Simulation summary

When Na5Cl3Br2 (Immm) is calculated with GGA-PBEsol, the unit cell volume is 470.6 Å³ and the number of atoms in the cell is 20. When W2Re2S7Se (Pm, #6) is calculated with PBE+D3(BJ), the unit cell volume is 209.4 Å³, the number of formula units Z is 1 and the volume per atom is 17.45 Å³. When NaBa31Ti7PN32 (P1, #1) is calculated with r2SCANh, the unit cell volume is 1502 Å³, the number of formula units Z is 1 and the volume per atom is 20.86 Å³. When MnCo3Pt2Pd2 (Pmmm, #47) is calculated with GGA-PBEsol, the unit cell volume (8 atoms) is 103.5 Å³. When MgHf5Co6 (Immm) is calculated with r²SCAN, the unit cell volume is 371.5 Å³ and the number of formula units Z is 2. When rhombohedral barium titanate is calculated with GGA-PBE, the unit cell volume (hexagonal axes) is 202.4 Å³, the number of formula units Z is 3 and the volume per atom is 13.49 Å³. We ran r²SCAN on Sc3Mg2Ir (Cmmm, #65) and found that its unit cell volume (Z = 4) is 494.2 Å³. We ran r2SCAN+U on monoclinic zirconia and found that its unit cell volume is 141.7 Å³ and its number of atoms in the cell is 12.